First-principles data

Formula & Symmetry & Case & Functional & Remark & Result \\
\hline
SnPb₅S₂Te₄ & Pm, monoclinic & - & DD-RSH-CAM & - & calculated largest energy gap near the Fermi level 0.637 eV; calculated E_LUMO − E_HOMO 0.637 eV \\
InGa₂P₃ (indium gallium phosphide) & C2/m, monoclinic & (100) surface, 11.9 Å thick & HSE06 & - & surface IP 5.0 eV \\
SrAg₂InGa intermetallic & Imm2, orthorhombic & - & r2SCAN & - & T_c using a Morel–Anderson pseudopotential μ* of 0.10 0.38 K; T_c using a Morel–Anderson pseudopotential μ* of 0.16 0.00 K \\
Sr₄Mn₃O₁₀ (strontium manganese oxide) & Cmce, orthorhombic & (001) surface, outermost layer half a layer of O, subsurface SrMnO₂ & r2SCAN+U & - & filled surface-state position with respect to the VB maximum 0.69 eV; unoccupied surface-state position below the conduction band edge 0.28 eV; direction-averaged surface stress (tensile positive) 0.4 N/m \\
Sc₄ZrO₄ (scandium zirconium oxide) & I4/m, tetragonal & - & r2SCAN & - & E_form -2.8 eV/atom \\
TiTaSnC (titanium tantalum tin carbide) & P6̄m2, hexagonal & - & r2SCAN & - & modulus of rigidity (G) 75.0 GPa; Young's modulus of elasticity 196 GPa; Poisson's ratio 0.30; mass per unit volume 9.86 g/cm^3; modulus of hydrostatic compression 166 GPa; universal anisotropy index (5G_V/G_R + K_V/K_R − 6) 0.38 \\
alpha-Al₂O₃ & R3̄c, rhombohedral & Y–C complex (YAl–CAl) & HSE06 & C_Al–Y_Al(-3) can rearrange into a lower defect; C_Al–Y_Al(-3) is lower with its parts further apart; C_Al–Y_Al(-3) has rearranged away from the named sites & net magnetic moment of the defect with charge -3 0 μ_B \\
Ba₅Zn₂B₄O₁₂F₂ & C2/c, monoclinic & - & r2SCAN & - & average Ba Bader charge 1.65 e; average Zn Bader charge 1.33 e; average B Bader charge 2.39 e; average O Bader charge -1.56 e; average F Bader charge -0.85 e \\
BaCuScS₃ (barium copper scandium sulfide) & Cmcm, orthorhombic & - & r2SCAN & - & modulus of rigidity (G) 39 GPa; Young's modulus of elasticity 98 GPa \\
BaTl2S4 & Cccm & - & PBEsol & - & orientationally averaged effective hole mass (harmonic average) 0.674 m0; modulus of rigidity (Hill average) 14.87 GPa; Young's modulus E in the Hill approximation 38.55 GPa; ν_VRH 0.296; polycrystalline P-wave velocity 3.003 km s⁻¹ \\
La4Ge5Si2 & P2/m & - & r2SCAN & - & modulus of rigidity (G) 44 GPa; Young's modulus of elasticity 110 GPa \\
Rb₂Tl₂CdBr₆ (rubidium thallium cadmium bromide) & C2/m, monoclinic & - & r2SCAN+rVV10 & - & E_form -1.3 eV/atom \\
CsHTe & P21/m & - & PET-OMat-S (machine-learned potential) & - & average volume per atom 42 Å³ per atom \\
Zn₃Mg₂Se₃Te₂ & R3m, rhombohedral & at 1 GPa & PBEsol & - & average volume per atom 26 Å³ per atom \\
Sr₂TaNbO₆ (strontium tantalum niobium oxide) & Fm3̄m, cubic & - & r2SCAN & - & single-crystal elastic constant C11 388 GPa; single-crystal elastic constant C12 96.2 GPa; single-crystal elastic constant C44 63.8 GPa \\
CdZnO₂ (cadmium zinc oxide) & Cm, monoclinic & - & r2SCAN shifted to the HSE06 gap & - & static refractive index n(0) 2.22; high-frequency dielectric constant 4.91; n(589 nm) 2.37; birefringence Δn at long wavelengths 0.024; double refraction for 589 nm light 0.178; E_onset (direct absorption, α = 1/μm) 1.52 eV \\
FePd₁₂Cu₃ intermetallic & P4/mmm, tetragonal & - & r2SCAN & - & μ_0M_s 0.29 T; spin polarization at E_F -27 % \\
CaScNi2Si4 & Amm2 & - & r2SCAN & - & E_form -0.7 eV/atom \\
In₃GaAlAs₅ (indium gallium aluminum arsenide) & Cm, monoclinic & - & r2SCAN & - & mean As-site bond distance (CN = 4) 2.570 Å \\
CaRh₂B₂ (calcium rhodium boride) & Fddd, orthorhombic & hole transport & r2SCAN + spin-orbit coupling & The undoped crystal's own electrons and holes change the coefficient by 10 μV/K or more up to 10²¹ per cm³ at 300 K, up to 10²¹ at 600 K and up to 10²¹ at 900 K, and the second set's often at heavier doping and lower temperature too. Those values hang on the overlap, and on giving electrons and holes the same relaxation time. r2SCAN can close a real gap. HSE06 gives these bands no gap & maximum S²σ/τ at 300 K 1.4 ×10¹⁰ W/(m K² s); maximum S²σ/τ at 600 K 6.6 ×10¹⁰ W/(m K² s); maximum S²σ/τ at 900 K 12 ×10¹⁰ W/(m K² s) \\
Rh₃InSnS₂ (rhodium indium tin sulfide) & R3̄m, rhombohedral & - & r2SCAN & - & electron DOS mass m_de 4.7 m0; conduction band effective density of states N_c at 300 K 2.6e+20 per cm³; splitting between the lowest and second-lowest conduction bands 0.25 eV; m_h 0.29 m0; hole DOS effective mass 0.43 m0; VB effective density of states at 300 K 7e+18 per cm³ \\
Ag2TeS & Cmc21 & - & PBEsol & - & average volume per atom 24 Å³ per atom \\
BaEr₂O₄ (barium erbium oxide) & Pnma, orthorhombic & - & r2SCAN & 4f levels left out & band gap pressure coefficient 3.3 meV/GPa; calculated band gap volume deformation potential -0.44 eV; calculated slope of the minimum direct gap vs. ln(V/V_0) -0.44 eV; modulus of hydrostatic compression 132 GPa \\
Sn-In-Zn-O glass (cation ratio Sn:In:Zn = 52:38:10) & - & - & r2SCAN+rVV10 & a learned potential made the glass & average BEC of In 3.35 e; average BEC of O -2.11 e; average BEC of Sn 4.05 e; average BEC of Zn 2.20 e \\
IrCs₂OCl₅ & Cmcm, orthorhombic & T/K = 300 & r2SCAN+rVV10 & - & phonon frequency below which 50% of the heat is carried for a grain size of 100 nm 23 cm-1; phonon frequency below which 90% of the heat is carried for a grain size of 100 nm 66 cm-1 \\
wurtzite-derived MoZn₃N₄ & - & - & r2SCAN & - & refractive index n_a (E ∥ a) 2.646; n_b 2.603; index of refraction for c-polarized light 2.714 \\
Cu₂Ga₂Al intermetallic & Pmmn, orthorhombic & - & r2SCAN & - & E_form -0.1 eV/atom \\
Hg₅Be₃S₆Se₂ & P3m1, trigonal & - & HISS & - & conduction-band effective mass 0.15 m0 \\
V₆Ru₇ intermetallic & R3̄m, rhombohedral & ε_[0001] = +0.75%, uniaxial & PBEsol & - & average volume per atom 13 Å³ per atom \\
In₂AsP & P4̄m2, tetragonal & interstitial Cu atom (Cuᵢ) & a hydrogen-like model (on r2SCAN+rVV10's band mass) & a hydrogen-like estimate & E_C − E_D 0.00 eV; deepest defect energy level (above the VBM or below the CBM, whichever is closer) 0.00 eV \\
HgBaGeS₄ & Ama2, orthorhombic & - & HSE06 & - & calculated band gap 3.0 eV \\
SrGeN & P4/nmm, tetragonal & - & r2SCAN & - & E_form -0.7 eV/atom \\